Simulation summary

We ran r2SCAN+D3(BJ) on copper(II) hexafluorozirconate (CuZrF<sub>6</sub>) (space group No. 87) (remark: doubtful) and found that its electron effective mass is 1.63 m0.
When AgGeP (space group No. 160) is calculated with PBEsol, the electron effective mass is 0.16 m0.
When YBi2O4Cl (space group P4/mmm) is calculated with r2SCAN, the electron effective mass is 0.29 m0.
When PbCrPuO<sub>6</sub> (space group No. 163) is calculated with r2SCAN, the electron effective mass is 12.00 m0.
We ran r2SCAN on YNbON<sub>2</sub> (space group No. 26) and found that its electron effective mass is 0.95 m0.
We ran r2SCAN, without spin-orbit coupling, over all directions on Ag<sub>5</sub>Ta<sub>3</sub>F<sub>20</sub> (space group No. 35) and found that its electron effective mass is 1.00 m0.
We ran r2SCAN on glaserite-type tripotassium sodium diselenate (space group No. 164) and found that its electron effective mass is 0.58 m0.
We ran r2SCAN on Li<sub>2</sub>ScIO<sub>6</sub> (space group No. 146) and found that its electron effective mass is 1.10 m0.
We ran LDA on barium yttrium niobate (Ba<sub>2</sub>YNbO<sub>6</sub>) (space group No. 225) (biaxially strained by +2.4% in the (001) plane) (remark: doubtful) and found that its electron effective mass is 0.67 m0.
When a 2D slab of InSiTe<sub>3</sub> (in-plane ε<sub>xx</sub> = ε<sub>yy</sub> = +3%) is calculated with HSE06 (remark: doubtful: two programs disagree under PBEsol), the electron effective mass is 0.14 m0.
We ran r2SCAN+rVV10 on AlSiS (space group No. 166) and found that its electron effective mass is 0.60 m0.
When SrHgZn2F8 (space group I-4) is calculated with r2SCAN, the electron effective mass is 0.56 m0.